* NH4Mg3AlSi3O10(OH)2 in P21: HSE06 magnetic moment 0.00 μB/formula unit
* Ni2PrCaO6 in P2_1/m, monoclinic: r2SCAN (remark: 4f moments left out) magnetic moment 1.0 μB/formula unit
* Sm2SbO2 in I4/mmm, tetragonal: r2SCAN (remark: another spin order may be lower) magnetic moment 10.2 μB/formula unit
* Cd2CuAs2O8 in P-1, triclinic: PBEsol+U (remark: other calculations of this phase find no net moment) magnetic moment 1.00 μB/formula unit
* Ti4Zn5Ga in C2/m: r2SCAN magnetic moment 0.00 μB/formula unit
* AlBe4Pt in R-3m, rhombohedral: r2SCAN magnetic moment 0.00 μB/formula unit
* Sc2TiVO6 in R3: HLE16 (remark: not the ground state) magnetic moment 3.0 μB/formula unit
* AlCuNiMn in F-43m, cubic: r2SCAN magnetic moment 4.1 μB/formula unit